Calculated properties

Task: estimate the r2SCAN meta-GGA result for tetragonal C4 Co1 Na1 O4 [I-4m2, no. 119].
Answer: volume of the unit cell (20 atoms) 297.6 Å³

Q: What does MACE-MPA-0 (machine-learned potential) give for monoclinic O8 Si1 Sn3 [C2/m, no. 12]?
A: The volume of the unit cell is 271.1 Å³ and the number of formula units Z is 2.

Q: What does r2SCAN meta-GGA give for monoclinic ordered AgSbSe0.5S2.5 [Cm, no. 8]?
A: The volume of the unit cell is 499.4 Å³ and the number of atoms in the cell is 20.

Task: estimate the r2SCAN meta-GGA result for orthorhombic germanium disulfide [Cmc21, no. 36].
Answer: volume of the unit cell (12 atoms) 292.0 Å³

Task: estimate the r2SCAN meta-GGA result for full-Heusler Ru2TiAl.
Answer: volume of the unit cell 221.8 Å³, number of atoms in the cell 16 and volume per atom 13.86 Å³

Task: estimate the r2SCAN meta-GGA result for orthorhombic C1 Si1 Ti2 [Pmc21, no. 26].
Answer: volume of the unit cell 94.51 Å³ and number of atoms in the cell 8

Task: estimate the r2SCAN+U result for Cu2MgF6 [Pnnm].
Answer: volume of the unit cell 212.6 Å³ and number of formula units Z 2

Task: estimate the MACE-MPA-0+D3(BJ) (machine-learned potential) result for rhombohedral Cd2 Mg5 Te7 [R3m, no. 160].
Answer: volume of the unit cell (hexagonal axes) 1409 Å³, number of formula units Z 3 and volume per atom 33.54 Å³

Q: What does r2SCAN meta-GGA give for orthorhombic Fe6 Ge1 Mn1 [Cmmm, no. 65]?
A: The volume of the unit cell is 766.7 Å³ and the number of formula units Z is 8.

Q: What does r2SCAN+rVV10 give for monoclinic Sb1 Se4 Y1 [P21/m, no. 11]?
A: The volume of the unit cell is 322.8 Å³, the number of atoms in the cell is 12 and the volume per atom is 26.90 Å³.

Task: estimate the revPBE+D3 result for rhombohedral Cd2 Cl1 P1 [R3m, no. 160].
Answer: volume of the unit cell (hexagonal axes, Z = 3) 336.0 Å³ and volume per atom 28.00 Å³

Q: What does SevenNet-0 (machine-learned potential) give for monoclinic Al1 Bi1 La2 O6 [C2/m, no. 12]?
A: The volume of the unit cell is 282.6 Å³ and the number of atoms in the cell is 20.

Task: estimate the r2SCAN meta-GGA result for NiNa2CuO4 [P2/m].
Answer: volume of the unit cell (Z = 1) 79.98 Å³

Q: What does r2SCAN+rVV10 give for rhombohedral Mn3 Rh1 Te8 [R-3m, no. 166]?
A: The volume of the unit cell (hexagonal axes, 36 atoms) is 958.0 Å³.

Task: estimate the r2SCAN meta-GGA result for MnNi2Pt [I4/mmm].
Answer: volume of the unit cell (Z = 2) 100.8 Å³

Q: What does DFT (PBE) give for CdZn2O3 [C2]?
A: The volume of the unit cell (24 atoms) is 331.2 Å³ and the volume per atom is 13.80 Å³.

Q: What does PET-OMat-S (machine-learned potential) give for tetragonal Ca2 Fe1 O6 Sr1 [I4/m, no. 87]?
A: The volume of the unit cell is 268.5 Å³ and the number of formula units Z is 2.

Task: estimate the HSE12s result for rhombohedral cobalt monosilicide [R-3m, no. 166].
Answer: volume of the unit cell (hexagonal axes, Z = 6) 141.6 Å³

Task: estimate the r2SCAN meta-GGA result for T′-neodymium cuprate [I4/mmm, no. 139].
Answer: volume of the unit cell 184.4 Å³ and number of formula units Z 2

Q: What does HSE12s give for orthorhombic Al2 Co1 [Cmcm, no. 63]?
A: The volume of the unit cell (Z = 4) is 149.5 Å³ and the volume per atom is 12.46 Å³.

Task: estimate the r2SCAN meta-GGA result for LaScO2S [Cmcm].
Answer: volume of the unit cell 345.8 Å³, number of atoms in the cell 20 and volume per atom 17.29 Å³

Task: estimate the r2SCAN meta-GGA result for monoclinic silver fluorosulfate [P21, no. 4].
Answer: volume of the unit cell 168.8 Å³, number of atoms in the cell 12 and volume per atom 14.07 Å³

Q: What does MACE-MPA-0 (machine-learned potential) give for orthorhombic Cu3 Ti2 [Cmcm, no. 63]?
A: The volume of the unit cell is 279.5 Å³, the number of atoms in the cell is 20 and the volume per atom is 13.98 Å³.

Task: estimate the PET-OMAD-S (machine-learned potential) result for tetragonal Br1 Cl2 Cu3 [I4/mmm, no. 139].
Answer: volume of the unit cell (12 atoms) 199.2 Å³

Task: estimate the DFT (PBEsol) result for K2BiSbF12 [Cmmm].
Answer: volume of the unit cell (Z = 2) 564.2 Å³ and volume per atom 17.63 Å³

Task: estimate the WC result for trigonal S2 Sn1 Zn1 [P-3m1, no. 164].
Answer: volume of the unit cell 78.89 Å³ and number of formula units Z 1

Q: What does DFT (PBEsol) give for tetragonal Bi1 Ga4 P1 Sb2 [P-42m, no. 111]?
A: The volume of the unit cell is 215.3 Å³, the number of formula units Z is 1 and the volume per atom is 26.92 Å³.

Task: estimate the optPBE-vdW result for tetragonal Mg1 Ni1 Sc1 [I4mm, no. 107].
Answer: volume of the unit cell 108.9 Å³, number of atoms in the cell 6 and volume per atom 18.15 Å³

Task: estimate the PET-OMAD-S (machine-learned potential) result for Ga2AlP3 [Pmm2].
Answer: volume of the unit cell 242.8 Å³ and number of formula units Z 2

Task: estimate the DFT (PBE) result for trigonal Hf1 Mo1 N2 [P-3m1, no. 164].
Answer: volume of the unit cell (4 atoms) 44.01 Å³

Task: estimate the HSE06 hybrid DFT result for orthorhombic Au2 Pt3 Ti1 [Cmmm, no. 65].
Answer: volume of the unit cell 189.3 Å³ and number of atoms in the cell 12

Task: estimate the r2SCAN+rVV10 result for Ag2HfTe3 [C2/m].
Answer: volume of the unit cell (Z = 4) 661.4 Å³